Computed values

Formula & Space group & Theory & Result \\
\hline
tetragonal GeSc$_2$Se$_2$Te$_2$ & #119 & SevenNet-l3i5 (machine-learned potential) & unit cell volume (Z = 2) 369.1 Å³; volume per atom 26.37 Å³ \\
orthorhombic WTiO$_4$ & #65 & PET-OMAD-S (machine-learned potential) & unit cell volume 128.8 Å³; number of atoms in the cell 12 \\
rhombohedral Cs$_4$CdNi$_3$F$_{12}$ & #166 & r²SCAN+U & unit cell volume (hexagonal axes) 1001 Å³; number of atoms in the cell 60 \\
Th4Mg3Si2 & Amm2 & r²SCAN & unit cell volume 477.4 Å³; number of formula units Z 2 \\
monoclinic Nb$_2$SnSe$_6$ & #12 & rVV10 & unit cell volume 446.0 Å³; number of formula units Z 2 \\
cubic MnMoO$_4$ & #216 & r²SCAN+U & unit cell volume (24 atoms) 660.0 Å³ \\
rhombohedral Ag$_3$Zn$_5$Al$_3$ & #160 & r²SCAN & unit cell volume (hexagonal axes) 513.1 Å³; number of atoms in the cell 33 \\
trigonal HfPtS$_3$Te & #156 & rev-vdW-DF2 & unit cell volume (Z = 1) 135.9 Å³; volume per atom 22.65 Å³ \\
triclinic BaZnSbTe$_4$ & #2 & r²SCAN & unit cell volume (14 atoms) 509.7 Å³; volume per atom 36.41 Å³ \\
orthorhombic TiGeO$_4$ & #65 & MACE-MPA-0 (machine-learned potential) & unit cell volume 122.5 Å³; number of formula units Z 2 \\
monoclinic HfZr$_3$N$_4$ & #12 & SevenNet-0 (machine-learned potential) & unit cell volume (16 atoms) 194.4 Å³ \\
orthorhombic Cu$_2$CdTiSe$_2$Te$_2$ & #42 & PBEsol & unit cell volume (Z = 4) 808.0 Å³ \\